First-principles data

Crystal; Space group; Case; Theory; Result
monoclinic Mg6SeS5; C2/m; -; DFT-r2SCAN; "rate of change of the top mode's frequency with pressure 4.4 cm-1/GPa; Grüneisen parameter of the highest-frequency mode 0.93; lowest mode Grüneisen constant from 50 cm-1 upwards 0.9; elastic bulk modulus 77 GPa"
monoclinic C6H6ClNO2; P21/m; -; r2SCAN+rVV10; "E above hull 196 meV atom⁻¹; cohesive energy of the solid 4.90 eV per atom; mass density 1.58 g/cm3"
hexagonal VScB4; P6/mmm; -; DFT-HSE06; N(E) within ~0.2 eV of E_F 0.168 states/eV per atom
4H-SiC; -; Sc_Si-C_i associate; DFT-HSE06; "spin magnetic moment in the +1 charge state 0 μB; spin magnetic moment in the 0 charge state 1 μB; spin magnetic moment in the -1 charge state 0 μB; spin magnetic moment in the -2 charge state 1 μB"